Computed values

Formula & Space group & Theory & Hole effective mass in the ab plane [m₀] & c-axis hole mass m_h,c [m₀] \\
\hline
FrK2Ho(PO4)2 & P-3m1, no. 164 & r²SCAN & 6.9 & 4.0 \\